Task: estimate the r²SCAN+rVV10 result for Zr2Te3 [C2/m].
Answer: CIELAB lightness 62, a* 5, CIELAB b* 3 and chroma (C*_ab) 6

Task: estimate the DFT (r2SCAN) result for Sc2Ag3Zn4 [P-3m1].
Answer: CIELAB lightness 78, a* -1, CIELAB b* 10 and chroma (C*_ab) 10

Task: estimate the DFT (r2SCAN) result for CrMnCo2 [P4/mmm].
Answer: CIELAB lightness 83, a* -3, CIELAB b* 0.00 and chroma (C*_ab) 3

Task: estimate the DFT (r2SCAN) result for CaLa4Mg2 [R-3m].
Answer: CIELAB lightness 86, a* -2, CIELAB b* 4 and chroma (C*_ab) 4

Task: estimate the DFT (r2SCAN) result for La2RuAg [P4/mmm].
Answer: CIELAB lightness 79, a* -3, CIELAB b* -2 and chroma (C*_ab) 3

Q: What does DFT (r2SCAN) give for Sc4AgS2 [Cmcm]?
A: The CIELAB lightness is 71, the a* is 3, the CIELAB b* is 7 and the chroma (C*_ab) is 8.

Q: What does DFT (r2SCAN) give for TiNb4Tc5 [P4/mmm]?
A: The CIELAB lightness is 83, the a* is 3, the CIELAB b* is 4 and the chroma (C*_ab) is 5.

Task: estimate the DFT (r2SCAN) result for Sc3MoRu4 [P4/mmm].
Answer: CIELAB lightness 78, a* 3, CIELAB b* 1 and chroma (C*_ab) 3

Task: estimate the DFT (r2SCAN) result for Cu6InO8Cl [Fm-3m].
Answer: CIELAB lightness 61, a* -3, CIELAB b* 1 and chroma (C*_ab) 3

Q: What does DFT (r2SCAN) give for YRh3SiB [P-6m2]?
A: The CIELAB lightness is 83, the a* is -5, the CIELAB b* is 11 and the chroma (C*_ab) is 12.

Q: What does DFT (r2SCAN) give for Sr2Cu4SbAs3 [P-4m2]?
A: The CIELAB lightness is 64, the a* is -3, the CIELAB b* is -10 and the chroma (C*_ab) is 11.

Task: estimate the r²SCAN+U result for YbCu3Mn4O12 [Im-3].
Answer: CIELAB lightness 57, a* 4, CIELAB b* -3 and chroma (C*_ab) 5

Q: What does DFT (r2SCAN) give for LaSnOS2 [P4/nmm]?
A: The CIELAB lightness is 55, the a* is 2, the CIELAB b* is 3 and the chroma (C*_ab) is 3.

Task: estimate the r²SCAN+rVV10 result for BaPtAuBiSb [P21/m].
Answer: CIELAB lightness 72, a* 4, CIELAB b* -1 and chroma (C*_ab) 5

Q: What does DFT (r2SCAN) give for Ba2Pd6BP [R-3m]?
A: The CIELAB lightness is 74, the a* is 5, the CIELAB b* is 5 and the chroma (C*_ab) is 7.

Q: What does DFT (r2SCAN) give for VRu2Pd [P4/mmm]?
A: The CIELAB lightness is 88, the a* is -1, the CIELAB b* is 0.00 and the chroma (C*_ab) is 1.